AgScSn₂ (space group P4/mmm) by r2SCAN → Fermi-level DOS including spin-orbit effects 0.44 per eV per atom
Ba₃In₂Sn₄Zn₂ (space group P-3m1) by r2SCAN → Fermi-level DOS including spin-orbit effects 0.09 per eV per atom
Mg3Au2Al (space group Ibam) by r2SCAN → Fermi-level DOS including spin-orbit effects 0.34 per eV per atom
Sb₂Ta₃Ti₃ (space group R32) by r2SCAN → Fermi-level DOS including spin-orbit effects 1.13 per eV per atom
Eu2CuAuBi2 (space group P3m1) by r²SCAN+rVV10 → Fermi-level DOS including spin-orbit effects 0.20 per eV per atom
shandite Co₃S₂Sn₂ by r2SCAN → Fermi-level DOS including spin-orbit effects 0.24 per eV per atom
ZrPd2Pt (space group Cmcm) by r2SCAN → Fermi-level DOS including spin-orbit effects 0.28 per eV per atom